Crystal & Space group & Method & Result \\
\hline
C10H10K2O8S2 & P21/c & r2SCAN+rVV10 & elastic tensor component C11 54.0 GPa; elastic tensor component C12 22.5 GPa; elastic tensor component C13 22.2 GPa; elastic tensor component C22 29.0 GPa; elastic tensor component C23 16.4 GPa; elastic tensor component C33 19.9 GPa \\
AgFe₂Pd₃ & P4/mmm & DFT (r2SCAN) & elastic tensor component C11 220 GPa; elastic tensor component C12 105 GPa; elastic tensor component C13 142 GPa; elastic tensor component C33 208 GPa; elastic tensor component C44 69.4 GPa; elastic tensor component C66 30.2 GPa \\